Computed values

* GaAl3N4 (Pm): HSE06 hybrid DFT total spin moment 0.00 μB/formula unit
* KBi₂O₂F₃ (P4/nmm): r2SCAN meta-GGA total spin moment 0.00 μB/formula unit